Simulation summary

Crystal  Symmetry  Theory  Unit cell volume (hexagonal axes) [Å³]  Number of atoms in the cell
SeSnTe  R3m  rev-vdW-DF2  263.6  9